| Formula | Space group | Theory | Remark | Result |
|---|---|---|---|---|
| Ba2Pt5Cu5 | Pmmm | r2SCAN meta-GGA | - | cell volume V (Z = 1) 212.6 Å³ |
| Pt2Gd | Fd-3m | PET-OMATPES (a learned potential that was trained on r²SCAN), at its own relaxed structure and not DFT's | - | unit cell volume 452.4 Å³; number of formula units Z 8 |
| Al8AsPS4 | Amm2 | MACE-MPA-0 (machine-learned potential) | - | unit-cell volume (Z = 2) 591.5 Å³ |
| PbAuLa | F-43m | r2SCAN meta-GGA | - | volume of the unit cell 350.0 Å³; number of atoms in the cell 12; volume per atom 29.17 Å³ |
| Cd3Mn2Zr | P4/mmm | MACE-MPA-0 (machine-learned potential) | doubtful: it relaxed to a cell whose proportions differ from the given one's by over 8% | unit cell volume (6 atoms) 115.0 Å³ |
| Al2ZnPdSr | I4mm | optB88-vdW | - | conventional cell volume (10 atoms) 206.5 Å³ |
| C18H16O2 | P21/c | rVV10 | doubtful: the cell isn't fully relaxed | unit cell volume 628.1 Å³; number of formula units Z 2 |
| Zr2NiGa | P4/mmm | SG4 | - | conventional cell volume 67.90 Å³; number of formula units Z 1 |
| HfZrS4 | C2/m | PBE+D3(BJ) | - | unit cell volume 260.8 Å³; number of atoms in the cell 12 |
| HoLiSe2 | R-3m | r2SCAN meta-GGA | - | unit cell volume (hexagonal axes) 275.5 Å³; number of formula units Z 3 |
| CdCu2GeTe4 | P1 | MACE-MPA-0 (machine-learned potential) | - | cell volume (Z = 2) 481.4 Å³ |
| CoRh6Pd | P4/mmm | r2SCAN meta-GGA | doubtful | volume of the unit cell (Z = 1) 108.8 Å³ |
| YBiCr2O6 | R3 | PET-OMat-S (machine-learned potential) | - | cell volume (hexagonal axes, Z = 3) 387.8 Å³; volume per atom 12.93 Å³ |
| HgK2I4 | Fd-3m | r²SCAN+rVV10 | - | unit cell volume 2500 Å³; number of formula units Z 8 |
| Fe6CrB2 | Immm | r2SCAN meta-GGA | - | unit cell volume 367.9 Å³; number of formula units Z 4; volume per atom 10.22 Å³ |
| MoTa | Amm2 | EAM (force field) | - | cell volume V 266.5 Å³; number of atoms in the cell 16 |